DFT results

DFT-HSE06 gives ZrCu2In [Fm-3m] a volume of the conventional unit cell (16 atoms) of 263.3 Å³.

revTPSS gives B2 NiAl [No. 221] a volume of the conventional unit cell (2 atoms) of 23.40 Å³.